Computed values

TiZrSn2As2 [P4mm] by DFT-PBEsol → volume of the conventional unit cell 121.4 Å³, number of formula units Z 1
FeGeO3 clinopyroxene [#15] by r2SCAN+U → volume of the conventional unit cell 459.2 Å³, number of atoms in the cell 40, volume per atom 11.48 Å³
Be6CdS7 [#160] by SevenNet-0 (machine-learned potential) → volume of the conventional unit cell (hexagonal axes) 662.1 Å³, number of atoms in the cell 42
GaNa3P2O8 [#12] by DFT-r2SCAN → volume of the conventional unit cell (Z = 2) 309.0 Å³